GaAl2N3 (P4/nmm), +1.2% biaxial strain in the (110) plane / r2SCAN / lattice parameter a 2.902 angstrom / lattice constant c 12.48 angstrom / ρ_calc 5.238 g/cm3 / mean nearest-neighbour (NN) spacing 2.020 angstrom / shortest Al nearest-neighbour distance 2.012 angstrom / longest center-to-vertex distance in the Al coordination polyhedron 2.093 angstrom